Computed values

Formula & Symmetry & Case & Method & Result & observed \\
\hline
Cs2SnH2Cl4 & C2/m & element: Sn & PET-MAD, harmonic (on a structure that the potential relaxed and DFT didn't) & upper-to-lower edge frequency ratio of the lowest phonon band gap (machine-learning potential, 1 if no gap) 1.12; EZP (ML potential) 59.0 meV atom⁻¹; MLIP vibrational entropy S_vib at 298 K 342.9 J/(mol K); MLIP harmonic CV(298 K) 186.3 J/(mol K); average vibrational frequency of Sn from a machine-learning potential 110 cm⁻¹; single-axis rms vibrational amplitude of tin at 298 K with a machine learning interatomic potential 0.182 Å & - \\
trisodium orthovanadate (Na3VO4) & I-42m & - & PET-OMat, harmonic (on a structure that the potential relaxed and DFT didn't) & upper-to-lower edge frequency ratio of the lowest phonon band gap (machine-learning potential, 1 if no gap) 1.2; EZP (ML potential) 59.4 meV atom⁻¹; MLIP vibrational entropy S_vib at 298 K 186.4 J/(mol K); MLIP harmonic CV(298 K) 160.0 J/(mol K) & Na3VO4 (phase not stated): standard entropy = 189.6 J/(mol K) (298 K), heat capacity = 164.85 J/(mol K) (298 K) \\
KLiHfSe3 & Cmcm & - & PET-MAD, harmonic (on a structure that the potential relaxed and DFT didn't) & upper-to-lower edge frequency ratio of the lowest phonon band gap (machine-learning potential, 1 if no gap) 1.73; EZP (ML potential) 31.6 meV atom⁻¹; MLIP vibrational entropy S_vib at 298 K 217.2 J/(mol K); MLIP harmonic CV(298 K) 138.6 J/(mol K) & - \\
Ni5V2O8F4 & P-1 & element: Ni & a learned potential, harmonic, on a structure that the potential relaxed and DFT didn't & upper-to-lower edge frequency ratio of the lowest phonon band gap (machine-learning potential, 1 if no gap) 1.35; EZP (ML potential) 68.2 meV atom⁻¹; MLIP vibrational entropy S_vib at 298 K 346 J/(mol K); average vibrational frequency of Ni from a machine-learning potential 227 cm⁻¹; single-axis rms vibrational amplitude of nickel at 298 K with a machine learning interatomic potential 0.073 Å & - \\
CsRb2Au3 & Cmcm & element: Cs & a learned potential, harmonic, on a structure that the potential relaxed and DFT didn't & upper-to-lower edge frequency ratio of the lowest phonon band gap (machine-learning potential, 1 if no gap) 1.14; EZP (ML potential) 9.9 meV atom⁻¹; MLIP vibrational entropy S_vib at 298 K 368.4 J/(mol K); average vibrational frequency of Cs from a machine-learning potential 61 cm⁻¹; single-axis rms vibrational amplitude of cesium at 298 K with a machine learning interatomic potential 0.164 Å & - \\
Co3Ni2Zn & P4/mmm & - & PET-OMat, harmonic, on a structure that the potential relaxed and DFT didn't & upper-to-lower edge frequency ratio of the lowest phonon band gap (machine-learning potential, 1 if no gap) 1; EZP (ML potential) 34.5 meV atom⁻¹; MLIP vibrational entropy S_vib at 298 K 177.6 J/(mol K) & - \\
KMnVO4 & I212121 & - & a learned potential, harmonic, on a structure that the potential relaxed and DFT didn't & upper-to-lower edge frequency ratio of the lowest phonon band gap (machine-learning potential, 1 if no gap) 1.02; EZP (ML potential) 64.4 meV atom⁻¹; MLIP vibrational entropy S_vib at 298 K 160.3 J/(mol K) & - \\
BaGe3Se6 & P1 & element: Ba & PET-MAD, harmonic (on a structure that the potential relaxed and DFT didn't) & upper-to-lower edge frequency ratio of the lowest phonon band gap (machine-learning potential, 1 if no gap) 1.05; EZP (ML potential) 25.3 meV atom⁻¹; MLIP vibrational entropy S_vib at 298 K 418 J/(mol K); MLIP harmonic CV(298 K) 238 J/(mol K); average vibrational frequency of Ba from a machine-learning potential 57 cm⁻¹ & - \\
NaCa2N6 & I4/mmm & - & PET-MAD, harmonic (on a structure that the potential relaxed and DFT didn't) & upper-to-lower edge frequency ratio of the lowest phonon band gap (machine-learning potential, 1 if no gap) 3.29; EZP (ML potential) 71.0 meV atom⁻¹; MLIP vibrational entropy S_vib at 298 K 200.7 J/(mol K); MLIP harmonic CV(298 K) 177.3 J/(mol K) & - \\
zirconium(III) chloride (ZrCl3) & Pnma & - & PET-OMat, harmonic (on a structure that the potential relaxed and DFT didn't) & upper-to-lower edge frequency ratio of the lowest phonon band gap (machine-learning potential, 1 if no gap) 1.52; EZP (ML potential) 29.3 meV atom⁻¹; MLIP vibrational entropy S_vib at 298 K 160.8 J/(mol K); MLIP harmonic CV(298 K) 93.6 J/(mol K) & ZrCl3 (phase not stated): heat capacity = 96 J/(mol K) (298 K); ZrCl3 (trigonal, P-3m1): standard entropy = 145.6 J/(mol K) (298 K) \\
alpha-LiAlO2 & R-3m & - & a learned potential, harmonic, on a structure that the potential relaxed and DFT didn't & upper-to-lower edge frequency ratio of the lowest phonon band gap (machine-learning potential, 1 if no gap) 1; EZP (ML potential) 87.0 meV atom⁻¹; MLIP vibrational entropy S_vib at 298 K 44.4 J/(mol K) & LiAlO2 (phase not stated): standard entropy = 53.3 J/(mol K) (298 K) \\
Li2CaY4Cu3 & P4/mmm & element: Ca & a learned potential, harmonic, on a structure that the potential relaxed and DFT didn't & upper-to-lower edge frequency ratio of the lowest phonon band gap (machine-learning potential, 1 if no gap) 1.27; EZP (ML potential) 26.2 meV atom⁻¹; MLIP vibrational entropy S_vib at 298 K 387 J/(mol K); average vibrational frequency of Ca from a machine-learning potential 126 cm⁻¹; single-axis rms vibrational amplitude of calcium at 298 K with a machine learning interatomic potential 0.163 Å & - \\
NaSrP & Pnma & - & PET-MAD, harmonic (on a structure that the potential relaxed and DFT didn't) & upper-to-lower edge frequency ratio of the lowest phonon band gap (machine-learning potential, 1 if no gap) 1; EZP (ML potential) 29.6 meV atom⁻¹; MLIP vibrational entropy S_vib at 298 K 102.6 J/(mol K); MLIP harmonic CV(298 K) 70.8 J/(mol K) & - \\
LaRh2Sb2 & P4/nmm & element: La & a learned potential, harmonic, on a structure that the potential relaxed and DFT didn't & upper-to-lower edge frequency ratio of the lowest phonon band gap (machine-learning potential, 1 if no gap) 1; EZP (ML potential) 25.7 meV atom⁻¹; MLIP vibrational entropy S_vib at 298 K 191.5 J/(mol K); average vibrational frequency of La from a machine-learning potential 96 cm⁻¹; single-axis rms vibrational amplitude of lanthanum at 298 K with a machine learning interatomic potential 0.087 Å & - \\
GdScReH6 & F-43m & element: H & a learned potential, harmonic, on a structure that the potential relaxed and DFT didn't & upper-to-lower edge frequency ratio of the lowest phonon band gap (machine-learning potential, 1 if no gap) 1.17; EZP (ML potential) 137.4 meV atom⁻¹; MLIP vibrational entropy S_vib at 298 K 136.8 J/(mol K); average vibrational frequency of H from a machine-learning potential 1037 cm⁻¹; single-axis rms vibrational amplitude of hydrogen at 298 K with a machine learning interatomic potential 0.175 Å & - \\
ScNb2As & Cmcm & - & a learned potential, harmonic, on a structure that the potential relaxed and DFT didn't & upper-to-lower edge frequency ratio of the lowest phonon band gap (machine-learning potential, 1 if no gap) 1; EZP (ML potential) 34.7 meV atom⁻¹; MLIP vibrational entropy S_vib at 298 K 118.8 J/(mol K) & - \\
PdZr3S6 & P31m & - & a learned potential, harmonic, on a structure that the potential relaxed and DFT didn't & upper-to-lower edge frequency ratio of the lowest phonon band gap (machine-learning potential, 1 if no gap) 1.1; EZP (ML potential) 41.0 meV atom⁻¹; MLIP vibrational entropy S_vib at 298 K 281 J/(mol K) & - \\
Li7Np2N6 & Cmmm & - & PET-OMat, harmonic (on a structure that the potential relaxed and DFT didn't) & upper-to-lower edge frequency ratio of the lowest phonon band gap (machine-learning potential, 1 if no gap) 1.02; EZP (ML potential) 60.3 meV atom⁻¹; MLIP vibrational entropy S_vib at 298 K 292 J/(mol K); MLIP harmonic CV(298 K) 300 J/(mol K) & - \\
MnC3Se & P-3m1 & - & PET-OMat, harmonic (on a structure that the potential relaxed and DFT didn't) & upper-to-lower edge frequency ratio of the lowest phonon band gap (machine-learning potential, 1 if no gap) 1; EZP (ML potential) 113.1 meV atom⁻¹; MLIP vibrational entropy S_vib at 298 K 96.0 J/(mol K); MLIP harmonic CV(298 K) 73.0 J/(mol K) & - \\
Ti2WAl & Fm-3m & - & a learned potential, harmonic, on a structure that the potential relaxed and DFT didn't & upper-to-lower edge frequency ratio of the lowest phonon band gap (machine-learning potential, 1 if no gap) 1.07; EZP (ML potential) 40.4 meV atom⁻¹; MLIP vibrational entropy S_vib at 298 K 109.6 J/(mol K) & - \\
MoSi2-type Zr2Cu & - & - & a learned potential, harmonic, on a structure that the potential relaxed and DFT didn't & upper-to-lower edge frequency ratio of the lowest phonon band gap (machine-learning potential, 1 if no gap) 1; EZP (ML potential) 25.9 meV atom⁻¹; MLIP vibrational entropy S_vib at 298 K 111.9 J/(mol K) & - \\
ordered Ba0.7Sr0.2Ca0.1O & Pmm2 & - & a learned potential, harmonic, on a structure that the potential relaxed and DFT didn't & upper-to-lower edge frequency ratio of the lowest phonon band gap (machine-learning potential, 1 if no gap) 1; EZP (ML potential) 35.1 meV atom⁻¹; MLIP vibrational entropy S_vib at 298 K 64.6 J/(mol K) & - \\
Cs2GeI3Cl & Cmc21 & - & a learned potential, harmonic, on a structure that the potential relaxed and DFT didn't & upper-to-lower edge frequency ratio of the lowest phonon band gap (machine-learning potential, 1 if no gap) 1.08; EZP (ML potential) 14.0 meV atom⁻¹; MLIP vibrational entropy S_vib at 298 K 387.8 J/(mol K) & - \\
BaHfCl6 & P63/m & - & PET-MAD, harmonic, on a structure that the potential relaxed and DFT didn't & upper-to-lower edge frequency ratio of the lowest phonon band gap (machine-learning potential, 1 if no gap) 1.44; EZP (ML potential) 27.1 meV atom⁻¹; MLIP vibrational entropy S_vib at 298 K 327.2 J/(mol K) & - \\
ScGaAl2 & P4/mmm & - & a learned potential, harmonic, on a structure that the potential relaxed and DFT didn't & upper-to-lower edge frequency ratio of the lowest phonon band gap (machine-learning potential, 1 if no gap) 1; EZP (ML potential) 39.2 meV atom⁻¹; MLIP vibrational entropy S_vib at 298 K 109.2 J/(mol K) & - \\
Ba2ZnGeSi2 & Imm2 & - & PET-OMAD, harmonic (on a structure that the potential relaxed and DFT didn't) & upper-to-lower edge frequency ratio of the lowest phonon band gap (machine-learning potential, 1 if no gap) 1.05; EZP (ML potential) 26.9 meV atom⁻¹; MLIP vibrational entropy S_vib at 298 K 237.0 J/(mol K); MLIP harmonic CV(298 K) 141.6 J/(mol K) & - \\
ZnBeSe2 & Cm & - & PET-MAD, harmonic (on a structure that the potential relaxed and DFT didn't) & upper-to-lower edge frequency ratio of the lowest phonon band gap (machine-learning potential, 1 if no gap) 1.69; EZP (ML potential) 44.0 meV atom⁻¹; MLIP vibrational entropy S_vib at 298 K 113.6 J/(mol K); MLIP harmonic CV(298 K) 87.2 J/(mol K) & - \\
ZrTa4H5 & Cccm & element: H & a learned potential, harmonic, on a structure that the potential relaxed and DFT didn't & upper-to-lower edge frequency ratio of the lowest phonon band gap (machine-learning potential, 1 if no gap) 3.98; EZP (ML potential) 139.4 meV atom⁻¹; MLIP vibrational entropy S_vib at 298 K 183 J/(mol K); average vibrational frequency of H from a machine-learning potential 1352 cm⁻¹; single-axis rms vibrational amplitude of hydrogen at 298 K with a machine learning interatomic potential 0.124 Å & - \\
KSrTaO4 & I4mm & - & a learned potential, harmonic, on a structure that the potential relaxed and DFT didn't & upper-to-lower edge frequency ratio of the lowest phonon band gap (machine-learning potential, 1 if no gap) 1.15; EZP (ML potential) 55.2 meV atom⁻¹; MLIP vibrational entropy S_vib at 298 K 173.6 J/(mol K) & - \\
Hf3ZnC2 & P-3m1 & - & PET-MAD, harmonic, on a structure that the potential relaxed and DFT didn't & upper-to-lower edge frequency ratio of the lowest phonon band gap (machine-learning potential, 1 if no gap) 2.3; EZP (ML potential) 51.2 meV atom⁻¹; MLIP vibrational entropy S_vib at 298 K 165.0 J/(mol K) & - \\
Cs2AgTaSe4 & Imm2 & - & PET-MAD, harmonic, on a structure that the potential relaxed and DFT didn't & upper-to-lower edge frequency ratio of the lowest phonon band gap (machine-learning potential, 1 if no gap) 1.13; EZP (ML potential) 20.2 meV atom⁻¹; MLIP vibrational entropy S_vib at 298 K 388.8 J/(mol K) & - \\
Li4CaZnFe4O10 & P1 & - & PET-OMat, harmonic, on a structure that the potential relaxed and DFT didn't & upper-to-lower edge frequency ratio of the lowest phonon band gap (machine-learning potential, 1 if no gap) 1; EZP (ML potential) 65.0 meV atom⁻¹; MLIP vibrational entropy S_vib at 298 K 374 J/(mol K) & - \\